Calculated properties

Ho on Au's site in AuPS4 (P-1) (site 1h at 0.5 0.5 0.5, in the growth that favours it most) was studied in r²SCAN+rVV10 with HSE06 band edges, where its formation energy with Fermi level at valence band top (charge +1) equals 1.25 eV, its formation energy with Fermi level at valence band top (charge 0) equals 1.46 eV and its formation energy with Fermi level at valence band top (charge -2) equals 4.87 eV.

Within r²SCAN+rVV10, amorphous Sb-Te-Se (35 at.% Te and 10 at.% Se, balance Sb) (remark: a learned potential made the glass; this method failed its lab check; its conductivities tend to be low) is found to have a Allen-Feldman thermal conductivity at 300 K of 0.163 W/(m K) and a thermal diffusivity at 300 K of 0.135 mm²/s.

Within HSE06+SOC, MgCd4Te5 (R3m) is found to have a undoped Seebeck coefficient (900 K) of -603 μV/K.

Within PBEsol, CdHg3Te4 (R3m) is found to have a volume of 34.4 Å³ per atom.

Within r2SCAN, Y2AuSi3 (Fmmm) is found to have a mean Bader basin volume (Y) of 15.7 Å³, a mean Bader basin volume (Au) of 27.5 Å³ and a mean Bader basin volume (Si) of 20.0 Å³.

Sc8C2TeSeS2 (C2/m) was studied in MACE-MPA-0 (machine-learned potential), where its formation energy equals -1.07 eV per atom.

Within r2SCAN, LaGaOSe2 (Pca21) is found to have a strongest Raman line of 153 cm-1, a strongest Raman line percent of area of 49, a strongest Raman line efficiency of 1600 ×10⁻⁹ per cm per sr, a total Raman efficiency of 3300 ×10⁻⁹ per cm per sr and a mean electronic permittivity of 6.30.

Within r2SCAN, Ca6Rh2Pt (Immm) is found to have an interband ε2 (0.5 eV) of 50, an interband ε2 (0.75 eV) of 41, an interband ε2 (1 eV) of 34, an interband ε2 (1.25 eV) of 22, an interband ε2 (1.5 eV) of 18 and an interband ε2 (2 eV) of 13.

Within r2SCAN, BaRhAuP (P4/nmm) is found to have a states at Fermi level with spin-orbit coupling of 0.49 per eV per atom.

RhAsS (P213) was studied in DD-r²SCANH, where its calculated band gap equals 1.75 eV. As measured, RhAsS (phase not stated) has a band gap of 1.2 eV.

CaPtGe2 (Immm) was studied in r2SCAN, where its rise of the highest Raman-active line for 1% of linear compression equals 18.21 cm⁻¹.

Within r2SCAN, Ba5Er2Al2ZrO13 (P63/mmc) is found to have a bulk modulus of 114 GPa.

SrPt2ZnAl (I-4m2) was studied in r2SCAN, where its interband ε2 (3 eV) equals 10 and its interband ε2 (5 eV) equals 4.5.

Mg3Pd4Zn4 (I4/mmm) was studied in r2SCAN, where its mean Bader basin volume (Mg) equals 5.7 Å³, its mean Bader basin volume (Pd) equals 22.4 Å³ and its mean Bader basin volume (Zn) equals 15.0 Å³.

Within HSE06, LaNiGe2 (R-3m) (remark: without LO-TO splitting) is found to have a highest zone-center phonon frequency of 228 cm⁻¹.

Within r2SCAN, YMg2CBi (P4/mmm) is found to have a nearest neighbours (Mg–C) of 2.25 Å, a nearest neighbours (Y–C) of 2.49 Å and a nearest neighbours (Y–Bi) of 3.18 Å.

K3Ag3AsP (R3m) was studied in r²SCAN+D4, where its volume equals 26.6 Å³ per atom.

Within r2SCAN, Rh4Ge3Si (Pm) is found to have an elastic constant (C44) of 92.1 GPa, an elastic constant (C55) of 92.7 GPa, an elastic constant (C66) of 94.8 GPa, an elastic constant (C15) of 4.0 GPa, an elastic constant (C25) of -0.4 GPa and an elastic constant (C35) of -2.9 GPa.

RbRuHCl6 (P-1) was studied in r²SCAN+rVV10, where its distance to the next valence band of its spin equals 0.41 eV.

Ba3Ce2UAs6 (C2/m) was studied in r²SCAN+rVV10, where its net magnetic moment equals 0.00 μB per atom.

Nb12CrMn3 (Fm-3) was studied in r2SCAN, where its formation energy equals 0.01 eV per atom.

GeTeSe (Cc) was studied in r²SCAN+rVV10, where its net magnetic moment equals 0.00 μB per atom.

Within PBEsol, CsK2Ac3Te6 (C2/m) is found to have a bulk modulus of 25 GPa.

Within r²SCAN+U, FrZnVF6 (Imma) is found to have a mean Bader charge (Fr) of 0.96 e, a mean Bader charge (Zn) of 1.54 e, a mean Bader charge (V) of 2.13 e and a mean Bader charge (F) of -0.77 e.